Calculated properties

diaspore (HAlO<sub>2</sub>)
functional: SevenNet-0 (machine-learned potential)
volume of the unit cell (Z = 4): 120.3 Å³

SrHSCl [P6<sub>3</sub>mc, no. 186]
functional: PET-OMat-S (machine-learned potential)
unit cell volume: 230.6 Å³
number of atoms in the cell: 8
volume per atom: 28.82 Å³